Simulation summary

compound; symmetry; functional; result
B₂SeS₂; I4₁md, #109; r²SCAN; "refractive index for light polarized perpendicular to the c axis 2.514; refractive index for light polarized along the c axis 2.422"
Ba2YInTe5; Cmc21; r²SCAN; "n (E ∥ a) 2.820; refractive index for polarisation parallel to the b-axis 2.653; refractive index for light polarized along the c axis 2.773"
Sr2Ca2SbAsO; I4mm; r²SCAN; "refractive index for light polarized perpendicular to the c axis 2.697; refractive index for light polarized along the c axis 2.590"
BaSb; P6̄m2, #187; r²SCAN and r²SCAN+rVV10; "refractive index for light polarized perpendicular to the c axis 2.554; refractive index for light polarized along the c axis 4.166"